Mg2Ag4Ga in P1
functional: r2SCAN
states at the Fermi level per eV per atom of its element (Ag 4d): 0.039
states at the Fermi level per eV per atom of its element (Ga 4s): 0.085
states at the Fermi level per eV per atom of its element (Ga 4p): 0.53

B2Fe7Zr3 in R-3m
functional: r2SCAN
states at the Fermi level per eV per atom of its element (Zr 4d): 0.68
states at the Fermi level per eV per atom of its element (Fe 3d): 0.73
states at the Fermi level per eV per atom of its element (B 2p): 0.24

Au5PtSr6 in Cmmm
functional: r2SCAN
states at the Fermi level per eV per atom of its element (Sr 4d): 0.80
states at the Fermi level per eV per atom of its element (Pt 5d): 0.13
states at the Fermi level per eV per atom of its element (Au 5d): 0.044

NiPtRuTa in Pmmm
functional: r2SCAN
states at the Fermi level per eV per atom of its element (Ta 5d): 0.13
states at the Fermi level per eV per atom of its element (Ni 3d): 0.49
states at the Fermi level per eV per atom of its element (Ru 4d): 0.51
states at the Fermi level per eV per atom of its element (Pt 5d): 0.22